DFT results

1. Y3Ga4Al4 (Immm): DFT (r2SCAN) σ_abs/V for a small spherical nanoparticle in water at λ = 400–700 nm 11 μm²/μm³, σ_abs/V for a small spherical nanoparticle in water at λ = 700–1350 nm 4.9 μm²/μm³
2. SrZr(PO₄)₂ (#12): DFT (r2SCAN) B/G 1.58, P-wave velocity VP 5.77 km/s, transverse acoustic velocity 3.38 km/s, vm 3.75 km/s, Debye temperature 463 K, minimum lattice thermal conductivity κ_min 1.2 W/m-K
3. La₄Rh (#141), neutral La_Rh defect, cell size N_atoms = 30: DFT (r2SCAN) electronic density of states near the Fermi level (within about 0.4 eV) 1.162 states/eV per atom
4. Ti2O3 (P-1): r²SCAN+U elastic constant C24 -6.0 GPa, elastic constant C25 -8.8 GPa, elastic constant C26 -0.4 GPa, elastic constant C34 0.0 GPa, elastic constant C35 -11.2 GPa, elastic constant C36 -14.0 GPa
5. La₈P₄Se₃ (#12): r²SCAN+rVV10 mean energy of the filled selenium 4p states measured from the Fermi level -4.15 eV
6. C₁₆H₁₄N₄O₄ (#14): r²SCAN+rVV10 convex hull distance ΔE_hull 240 meV per atom, cohesive energy per atom 5.11 eV per atom, density 1.49 g/cm^3
7. VCo₈ (#139): DFT (r2SCAN) electronic density of states at the Fermi level N(EF) 0.64 per eV per atom
8. Sc₂RhNi (#123), cell parameters taken from Sc₂RhPd: MACE-MPA-0 (machine-learned potential) lowest ω_opt(Γ) (< 0 if imaginary) 98.73 1/cm
9. MgFeO₃ (#148): r²SCAN+U 298 K rms displacement ⟨u_c²⟩^(1/2) of magnesium atoms 0.074 Å, square root of the mean-square displacement (MSD) of Mg along an axis normal to c at 298 K 0.072 Å, 298 K rms displacement ⟨u_c²⟩^(1/2) of iron atoms 0.062 Å, square root of the mean-square displacement (MSD) of Fe along an axis normal to c at 298 K 0.058 Å, 298 K rms displacement ⟨u_c²⟩^(1/2) of oxygen atoms 0.073 Å, square root of the mean-square displacement (MSD) of O along an axis normal to c at 298 K 0.072 Å
10. RaCoTeO₆ (#5): r²SCAN+U conduction-band effective mass 4° off the bc-plane normal 6.6 m₀, me* at 4° from c 38 m₀, me*[010] 42 m₀
11. CaIn₂SnTe₄ (#10): r²SCAN+rVV10 3d-projected local density of states at the Fermi level per eV per calcium atom 0.28, 5s-projected local density of states at the Fermi level per eV per indium atom 0.63, 5p-projected local density of states at the Fermi level per eV per indium atom 0.068, 5s-projected local density of states at the Fermi level per eV per tin atom 0.11, 5p-projected local density of states at the Fermi level per eV per tin atom 0.28, 5s-projected local density of states at the Fermi level per eV per tellurium atom 0.016
12. TiAuZnAl (Pmmm): DFT (r2SCAN) size of the spin moment per titanium atom with spin-orbit interaction included 0.53 Bohr magnetons